Simulation summary

crystal & space group & functional & remark & result \\
\hline
Ti3Cu4 & I4/mmm & PBEsol+SOC & - & magnetic moment per formula unit 0.40 μB \\
Ag3ZnIn & P21/m & r2SCAN meta-GGA & - & magnetic moment 0.00 μB per formula unit \\
CaYPdH5 & I4mm & r2SCAN meta-GGA & - & total magnetic moment 0.00 μB per formula unit \\
Nd4O4Se3 & Amm2 & r2SCAN meta-GGA & 4f moments left out & net magnetic moment 0.00 μB/formula unit \\
Au3AsS4 & I-42m & r2SCAN meta-GGA & - & M_tot 0.00 μB per formula unit \\
Mn3CoSi4 & R3 & r2SCAN meta-GGA & - & total magnetic moment per formula unit 6.26 μB \\
D03 Fe3Ga & Fm-3m & MS2 & - & M_tot 7.05 μB per formula unit \\
CsFeP & P4/nmm & GGA-PBEsol & - & net magnetic moment 0.00 μB per formula unit \\
Au4SiO4 & P42/n & r2SCAN meta-GGA & - & net magnetic moment 0.00 μB per formula unit \\
Li4BaTe3 & R-3m & r2SCAN meta-GGA & - & total spin moment per formula unit 0.00 μB \\
MnIrCoPb & Imm2 & r2SCAN meta-GGA & another spin order may be lower & net moment per formula unit 5.28 μB \\
GdYAs2 & R-3m & r2SCAN meta-GGA & - & magnetic moment 7.00 μB per formula unit \\